First-principles data

Task: estimate the r2SCAN result for K$_{2}$BiMoO$_{4}$(PO$_{4}$) [No. 73].
Answer: second-order elastic constant C$_{44}$ 14.8 GPa, second-order elastic constant C$_{55}$ 6.6 GPa and second-order elastic constant C$_{66}$ 20.0 GPa

Q: What does r²SCAN+U give for Zn$_{2}$NiTa$_{2}$O$_{8}$ [No. 15] (remark: the magnetic order is undecided)?
A: The largest atomic magnetic moment is 1.72 μB, the saturation magnetic polarisation J$_{s}$ is 0.16 T and the energy gain of the FM state over the most stable alternative spin configuration is 0.0 meV per magnetic atom.

Q: What does r2SCAN give for Ti2GeSi3 [Pmmn]?
A: The reflectivity for light of wavelength 450 nm is 50 %, the reflectivity for light of wavelength 550 nm is 51 %, the reflectivity for light of wavelength 633 nm is 53 % and the reflectivity for light of wavelength 650 nm is 53 %.

Task: estimate the r2SCAN result for In3Ga2Sn2 [C2/m].
Answer: total DOS at the Fermi energy calculated with SOC 0.39 per eV per atom

Q: What does r²SCAN+rVV10 give for V4S9Br4 [P4/nmm]?
A: The bulk modulus B$_{0}$ is 17 GPa.

Task: estimate the r²SCAN+rVV10 result for K$_{2}$MgZn$_{2}$Se$_{4}$ [No. 12].
Answer: second-order elastic constant C$_{44}$ 15.6 GPa, second-order elastic constant C$_{55}$ 17.2 GPa, second-order elastic constant C$_{66}$ 19.2 GPa, second-order elastic constant C$_{15}$ -3.4 GPa, second-order elastic constant C$_{25}$ 2.5 GPa and second-order elastic constant C$_{35}$ 0.2 GPa

Task: estimate the r2SCAN result for Sc$_{5}$TiN$_{6}$ [No. 12].
Answer: unscreened free-carrier plasma energy ħω_p 3.97 eV, unscreened plasma energy (minimum over polarisation directions) 3.82 eV, lowest plasmon excitation energy 1.40 eV, optical transparency window width ΔE above the plasmon 0.78 eV, solar absorptance of an opaque sample 61 % and fraction of daylight transmitted by a 10-nm-thick film 70 %

Task: estimate the r²SCAN+rVV10 result for C$_{22}$H$_{24}$N$_{4}$O$_{4}$Zn [No. 2].
Answer: C 2p orbital occupancy per atom 2.7, centroid of the occupied C 2p PDOS (E$_{VBM}$ = 0) -5.26 eV, O 2p orbital occupancy per atom 4.7 and centroid of the occupied O 2p PDOS (E$_{VBM}$ = 0) -3.59 eV